Computed values

Compound  Symmetry  Theory  Remark  Result
RuFe2Pd intermetallic  P4/mmm, No. 123  DFT (PBEsol)  doubtful  volume of the conventional unit cell 51.78 Å³; number of formula units Z 1
aluminum protactinium tungsten oxide (AlPaWO7)  R3m, No. 160  DFT (r2SCAN)  -  volume of the conventional unit cell (hexagonal axes) 674.4 Å³; number of formula units Z 3; volume per atom 22.48 Å³
V5CuFe4  P4/mmm  DFT (PBEsol)  -  volume of the conventional unit cell 115.9 Å³; number of atoms in the cell 10
lanthanum silver oxide (LaAgO)  P4/nmm, No. 129  MACE-MPA-0 (machine-learned potential)  -  volume of the conventional unit cell (Z = 2) 127.7 Å³; volume per atom 21.28 Å³
magnesium cadmium telluride (Mg2Cd3Te5)  R-3m, No. 166  PET-MAD-S 1.6 (machine-learned potential)  -  volume of the conventional unit cell (hexagonal axes, 30 atoms) 826.8 Å³; volume per atom 27.56 Å³
vanadium manganese gallium oxide (V2MnGaO6)  R3, No. 146  PET-OMat-S (machine-learned potential)  -  volume of the conventional unit cell (hexagonal axes, 30 atoms) 321.7 Å³
indium gallium aluminum antimonide (InGaAlSb3)  Pm, No. 6  PET-OMat-S+D3(BJ) (machine-learned potential)  -  volume of the conventional unit cell 370.5 Å³; number of formula units Z 2
antiperovskite Na3OI  -  DFT (r2SCAN)  -  volume of the conventional unit cell 101.9 Å³; number of formula units Z 1
titanium palladium sulfide (Ti4PdS8)  I-4m2, No. 119  DFT (PBEsol)  -  volume of the conventional unit cell 483.7 Å³; number of formula units Z 2; volume per atom 18.60 Å³
Zn4CdSe4Te  R3m, No. 160  SOGGA  -  volume of the conventional unit cell (hexagonal axes, 30 atoms) 727.3 Å³
H5PCl2  Imm2  rev-vdW-DF2  -  volume of the conventional unit cell (16 atoms) 293.1 Å³; volume per atom 18.32 Å³
ZnBaAsF  P4/nmm, No. 129  vdW-DF-cx  -  volume of the conventional unit cell (8 atoms) 167.9 Å³
zinc indium aluminum oxide (Zn2InAlO5)  P6_3/mmc, No. 194  DFT (r2SCAN)  -  volume of the conventional unit cell 204.3 Å³; number of formula units Z 2
barium gallium selenide (Ba2GaSe4)  P2_1/c, No. 14  B3LYP  -  volume of the conventional unit cell (Z = 8) 1855 Å³
W2MoN3  P-6m2  SevenNet-l3i5 (machine-learned potential)  -  volume of the conventional unit cell 62.38 Å³; number of atoms in the cell 6
zinc aluminum chromium nitride (Zn3AlCrN4)  P1, No. 1  DFT (r2SCAN)  -  volume of the conventional unit cell (72 atoms) 836.6 Å³
gallium tin oxide (Ga2Sn2O5)  P2_1/c, No. 14  DFT (r2SCAN)  -  volume of the conventional unit cell 986.4 Å³; number of formula units Z 8
In5P4Sb  I-4m2, No. 119  BEEF-vdW  -  volume of the conventional unit cell 573.6 Å³; number of formula units Z 2
VMn3Te8  R-3m  rev-vdW-DF2  -  volume of the conventional unit cell (hexagonal axes, 36 atoms) 927.4 Å³
hafnium titanium oxide (HfTi3O8)  Immm, No. 71  DFT (r2SCAN)  -  volume of the conventional unit cell 262.5 Å³; number of atoms in the cell 24; volume per atom 10.94 Å³
Tc3Al5B  Cmcm  DFT (r2SCAN)  -  volume of the conventional unit cell 474.8 Å³; number of formula units Z 4
WGeO4  P213  DFT (r2SCAN)  -  volume of the conventional unit cell (Z = 4) 384.5 Å³
indium gallium aluminum nitride (InGaAl2N4)  Amm2, No. 38  PET-MAD-S 1.6 (machine-learned potential)  -  volume of the conventional unit cell 189.8 Å³; number of atoms in the cell 16
ScZnAlSn intermetallic  Pmmm, No. 47  DFT (PBEsol)  -  volume of the conventional unit cell (Z = 1) 72.99 Å³; volume per atom 18.25 Å³
NiBaSi3O9  P-6c2, No. 188  DFT (r2SCAN)  -  volume of the conventional unit cell 353.6 Å³; number of atoms in the cell 28
Cd5ZnHg4S6Te4  Cm, No. 8  SevenNet-0 (machine-learned potential)  -  volume of the conventional unit cell 1185 Å³; number of formula units Z 2
K4Au2PBi  Amm2, No. 38  DFT (PBEsol)  -  volume of the conventional unit cell (Z = 2) 500.1 Å³; volume per atom 31.26 Å³
magnesium zinc cobalt oxide (Mg2ZnCo2O5)  Imm2, No. 44  DFT (r2SCAN)  -  volume of the conventional unit cell 236.2 Å³; number of formula units Z 2
tantalum nickel silicide (TaNiSi2)  Pmn2_1, No. 31  DFT (r2SCAN)  -  volume of the conventional unit cell (8 atoms) 104.7 Å³; volume per atom 13.09 Å³
Ga2AlInSb4  Pm  SevenNet-l3i5 (machine-learned potential)  -  volume of the conventional unit cell 252.6 Å³; number of formula units Z 1
Y2Sc4In2PN  I4/mmm  DFT (LDA)  -  volume of the conventional unit cell 414.5 Å³; number of formula units Z 2
TiZnPb2 intermetallic  P4/mmm, No. 123  DFT (PBEsol)  -  volume of the conventional unit cell (4 atoms) 85.31 Å³